Formula & Symmetry & System & Theory & Remark & E_surf [J m⁻²] \\
\hline
ZrNi4Ag intermetallic & F-43m & (111) surface, non-spin-polarized & r²SCAN & - & 2.2 \\
BaCuSn intermetallic & P4/nmm & (100) surface, t_film = 11.7 Å & r²SCAN & - & 0.6 \\
PuPd2Si2 (plutonium palladium silicide) & I4/mmm & (103) surface, top layer Pd, then Si & r²SCAN & - & 1.4 \\
Heusler Rh2MnGe & Fm-3m & (110) surface & r²SCAN & - & 1.5 \\
AuGaTe2 & P42/mbc & (101) surface & r2SCAN+rVV10 & - & 0.4 \\
Bi2InS4 & Pbam & (110) surface, ending in Bi over S & r²SCAN & - & 0.2 \\
Pd3Te2 (palladium telluride) & Cmcm & (001) surface, top layer half a plane of Te, then Pd & r²SCAN & - & 0.7 \\
NiAl2O4 (nickel aluminum oxide) & P4122 & (100) surface, top layer half a plane of Ni2O4, then NiAl3O4 & r2SCAN+U & - & 2.1 \\
CaCrTeO6(10-12) slab & P-31c & - & r²SCAN & - & 0.7 \\
HoNbO4 (holmium niobium oxide) & C2/c & (110) surface, top layer HoO, then O & r²SCAN & - & 1.3 \\
Sr2GaTaO6 (strontium gallium tantalum oxide) & I4/m & (211) surface & r²SCAN & - & 1.4 \\
La4YON4(310) slab & I4/m & - & r2SCAN+rVV10 & - & 1.0 \\
YPdAs (yttrium palladium arsenide) & P63mc & (11-20) surface, t_film = 8.6 Å & GGA-PBEsol & - & 1.4 \\
Er6BeS5 (erbium beryllium sulfide) & C2/m & (131) surface & r²SCAN & - & 0.8 \\
Cu2ZnGeS4 & Pc & (110) surface & r²SCAN & may be polar & 0.4 \\
B33 ZrPd(021) slab & - & top layer Pd, then Zr & r²SCAN & - & 2.1 \\
Mo2B (molybdenum boride) & I4/m & (211) surface & r²SCAN & - & 3.0 \\
BiSnSbO6(0001) slab & P312 & another termination & r²SCAN & may be polar & 2.2 \\
VRe2O9 (vanadium rhenium oxide) & Cmc21 & (011) surface & r2SCAN+rVV10 & may be polar & 0.3 \\
LaPtGe (lanthanum platinum germanide) & I41md & (101) surface & r²SCAN & - & 1.2 \\
Al2W3N6 (aluminum tungsten nitride) & Cm & (001) surface & r²SCAN & may be polar & 2.5 \\
Cr5Rh intermetallic & P4/mmm & (110) surface, t_film = 8.0 Å & r²SCAN & doubtful & 3.6 \\
Ca4Ni4Ge3 (calcium nickel germanide) & Cmcm & (100) surface, top layer Ca4Ni4Ge3, then Ca4Ni4Ge3 & r²SCAN & - & 1.2 \\
NaYIrO4 (sodium yttrium iridium oxide) & Amm2 & (013) surface & r²SCAN & - & 1.2 \\
NdMg2FeO6 (neodymium magnesium iron oxide) & Pc & (111) surface & r²SCAN & may be polar & 1.3 \\
Tl2SnSb (thallium tin antimonide) & P4mm & (001) surface, another termination & r²SCAN & - & 0.2 \\
CaAu2 & Imma & (101) surface, ending in Ca over 2 Au & r²SCAN & - & 1.0 \\
Sr(NO2)2·H2O(100) slab & P21 & top layer 2 O (out of O2H), then 2 N (out of N2O), O (out of N2O), N, H (out of O2H) and 2 O & r²SCAN & - & 0.4 \\
AgScCl4 (silver scandium chloride) & Cmmm & (100) surface & r²SCAN & - & 0.1 \\
Hg3V2O6 (mercury vanadium oxide) & C2/m & (010) surface & r²SCAN & - & 0.2 \\
Hf3Fe2Cu intermetallic & P4/mmm & (110) surface, t_film = 8.7 Å & SevenNet-0 (machine-learned potential) & - & 1.8 \\
LaPtGe3 (lanthanum platinum germanide) & P2/m & (110) surface, t_film = 12.0 Å & r2SCAN+SOC & doubtful: it includes the strain energy of another functional's geometry & 0.9 \\